First-principles data

Crystal; Symmetry; Method; Result
Ca₃Nb₂TiO₉; P3̄m1; r2SCAN; volume of the unit cell (Z = 1) 185.0 Å³
Ca3SiO; Pm-3m; HSE06; volume of the unit cell (5 atoms) 104.4 Å³